Calculated properties

crystal; case; method; metastable transition level ε(0/−) measured from the VBM [eV]; metastable transition level ε(−/2−) measured from the VBM [eV]; metastable transition level ε(2−/3−) measured from the VBM [eV]; metastable transition level ε(3−/4−) measured from the VBM [eV]
monoclinic ZrO2; Ge_Zr–Ge_Zr complex; DFT-r2SCAN; 3.30; 2.69; 3.73; 3.17